First-principles data

r2SCAN run on CoPt (No. 129) finished: Co 3d projected DOS at the Fermi level (states/eV per Co atom) = 1.03, Pt 5d projected DOS at the Fermi level (states/eV per Pt atom) = 0.47
r2SCAN run on TiFeRh6 (No. 123) finished: Ti 3d projected DOS at the Fermi level (states/eV per Ti atom) = 0.50, Fe 3d projected DOS at the Fermi level (states/eV per Fe atom) = 0.52, Rh 4d projected DOS at the Fermi level (states/eV per Rh atom) = 0.69
HSE06 run on Bi2Ga4O9 (No. 55), XPS Bi 4f7/2 signal finished: E_B measured from E_VBM = 155.21 eV
HSE06 run on monoclinic HfO2, Y replacing Hf adjacent to interstitial F (remark: Y_Hf–F_i(+1) can rearrange into a lower defect; Y_Hf–F_i(+1) is lower with its parts further apart; the host may rearrange around Y_Hf–F_i(+1); a lower state of Y_Hf–F_i(+1) may be missing; Y_Hf–F_i can rearrange into a lower defect; shallow levels aren't counted) finished: highest thermodynamically stable charge state = 1 e
MACE-MPA-0 (machine-learned potential) run on V6Mo3ZnW2 (No. 71) finished: frequency of the lowest Γ-point optical mode (negative values denote imaginary frequencies) = 124.0 cm-1
r2SCAN run on Rb2HfMoN4 (No. 82) finished: n(Rb 4p) per atom summed over filled states = 6.0, Rb 4p-band center vs. VBM (occupied states) = -10.93 eV, n(Hf 5d) per atom summed over filled states = 2.2, Hf 5d-band center vs. VBM (occupied states) = -2.55 eV, n(Mo 4d) per atom summed over filled states = 3.8, Mo 4d-band center vs. VBM (occupied states) = -3.59 eV
r²SCAN with HSE06's shift run on amorphous Si0.61Bi0.26Ga0.13O1.8 (remark: a learned potential made the glass) finished: calculated optical band gap E_g from the Tauc plot = 4.220 eV, n (λ = 633 nm) = 1.757
HSE06 run on Ti2FePd9 (No. 123), +1.5% [001]/[100] shear strain finished: calculated energy band gap = 0.00 eV
r²SCAN+rVV10 run on Ta5Se2 (I4/mmm), (001) surface, ending in Se over Ta finished: WF = 3.89 eV
r²SCAN+rVV10 run on H3PO4 (No. 14) finished: elastic shear modulus = 14.4 GPa, Young's modulus (Y) = 34.9 GPa, Poisson coefficient = 0.21, crystal density = 2.15 g/cm³, inverse volume compressibility = 18.6 GPa, universal anisotropy index A^U = 1.2 [experiment: density = 1.99 g/cm³ (monoclinic, single crystal, 298 K, X-ray lattice constants)]
Boltzmann equation in PET-MAD, on a structure that the potential relaxed and DFT didn't run on Cs2InGaTe4 (No. 15), temperature: 300 finished: MLIP-BTE ⟨κ_lat⟩ at 300 K = 0.26 W/mK, κ_ph at 300 K along the most thermally conductive direction, from the BTE using a machine learning potential (MLP) = 0.30 W/mK, lowest directional lattice thermal conductivity at 300 K from the Boltzmann transport equation with a machine-learning interatomic potential = 0.19 W/mK, ratio of κ_L along the most conductive direction to that along the least conductive at 300 K (Boltzmann transport, ML interatomic potential) = 1.64, Tr(κ_L)/3 of the isotope-pure crystal at 300 K from the phonon Boltzmann equation with an ML interatomic potential = 0.26 W/mK, average phonon broadening relative to mode frequency at 300 K from the BTE with a machine-learning force field = 5.29 %
r2SCAN run on Ru2PtGa4 (No. 139) finished: crystal density = 11.45 g/cm³, decomposition energy ΔE_d (compound minus competing phases) = 69 meV/atom, cohesive energy E_c = 4.67 eV/atom, density of states at the Fermi energy = 0.30 per eV per atom
PBEsol+DMFT run on TaCoSi (No. 216) finished: maximum PM-phase persistent d-shell moment = 0.000 μ_B, largest instantaneous d-electron local moment = 1.367 μ_B
r2SCAN run on Sr2Sb2Te (I4/mmm), (101) surface, 8.3 Å film finished: surface electron affinity = 2.42 eV
r2SCAN run on BaPt2Ga2 (No. 129) (remark: elastically unstable) finished: crystal density = 10.5 g/cm³
r2SCAN run on Ta2WTi (No. 225) finished: atomic volume = 17.1 Å³ per atom
r2SCAN run on NiGaIO6 (No. 163) finished: E_hull = 30 meV/atom, cohesive energy E_c = 3.83 eV/atom, crystal density = 6.09 g/cm³, formation energy with SOC = -0.954 eV/atom
r2SCAN run on Ti2Nb3Zn2 (No. 12) finished: stiffness coefficient c46 = 0.4 GPa
r2SCAN run on NbGaGe (Cmcm) finished: formation energy per atom = -0.35 eV/atom
r2SCAN run on LaY3Mg4 (No. 123) finished: mean Bader charge on lanthanum atoms = 0.55 e, mean Bader charge on yttrium atoms = 0.96 e, mean Bader charge on magnesium atoms = -0.85 e
r2SCAN run on MgPd6Zn (No. 123) finished: size of the Zn NMR quadrupolar coupling C_Q = 0.491 MHz, highest-frequency Zn NQR line = 0.147 MHz
r2SCAN run on Li4SeO5 (No. 15) finished: B/G = 1.73, speed of sound (longitudinal) = 6.41 km s⁻¹, transverse sound velocity = 3.66 km s⁻¹, average sound velocity = 4.07 km s⁻¹, θ_Debye = 570 K, amorphous limit of the lattice thermal conductivity = 1.7 W/mK
HSE06 + spin-orbit coupling run on K2ZnBr4 (No. 4), conduction electrons finished: maximum PF/τ at 300 K = 2.5 ×10¹⁰ W/(m K² s), maximum PF/τ at 600 K = 6.9 ×10¹⁰ W/(m K² s), maximum PF/τ at 900 K = 12 ×10¹⁰ W/(m K² s)
r²SCAN+rVV10 run on Zn4(P2S6)3 (No. 12) (remark: without LO-TO splitting) finished: top zone-centre optical mode = 638 cm-1
r2SCAN run on crystalline Ti3ZrC4/a-HfO2, interfacial oxygen 4.5 nm⁻² (remark: a learned potential made the glass) finished: Φ_m,vac (separated metal slab) = 4.820 eV
r2SCAN run on CaTaNbIr2 (No. 119) finished: colour parameter L* = 71, colour parameter a* = 2, b* (CIELAB color) = -1, chroma (C*_ab) = 2
r²SCAN+U run on Mg3Ti3O8 (No. 15) finished: elastic shear modulus = 73 GPa, Young's modulus (Y) = 190 GPa
r²SCAN+rVV10 run on LiCeTe2 (R-3m) finished: calculated E_g^dir = 0.85 eV, calculated band gap in the presence of spin-orbit coupling = 0.80 eV
PET-OMAD-S (machine-learned potential) run on Pt3AgIn2 (No. 123) finished: stiffness matrix element C44 = 61.70 GPa, ν_H = 0.383, polycrystalline longitudinal sound velocity = 3.765 km s⁻¹, speed of sound (shear waves, polycrystal) = 1.641 km s⁻¹, elastic Debye temperature θ_D = 215.6 K
r²SCAN+rVV10 run on Rb3LaNp2Te6 (No. 12) finished: electron effective mass along [100] = 0.39 m0, conduction-band effective mass along b = 0.66 m0, effective mass of electrons along the ab-plane normal = 0.78 m0
r2SCAN run on ZnRuTeO6 (No. 102) finished: stiffness coefficient c11 = 260 GPa, stiffness coefficient c12 = 174 GPa, stiffness coefficient c13 = 147 GPa, stiffness coefficient c33 = 425 GPa, stiffness coefficient c44 = 102 GPa, stiffness coefficient c66 = 182 GPa
r²SCAN with HSE06 band edges run on La2Si2O7 (No. 1), C replacing O, Wyckoff position 1a (0.56, 0.63, 0.11) finished: E_ZPL (electron capture, initial charge +2) = 3.51 eV, reorganization energy for electron capture by the q = +2 defect = 1.37 eV, average phonon energy for electron capture in charge state +2 = 116 meV, PL peak position for radiative electron capture by the +2 charge state = 2.13 eV, full width at half maximum of the emission band at 300 K for electron capture at charge +2 = 0.95 eV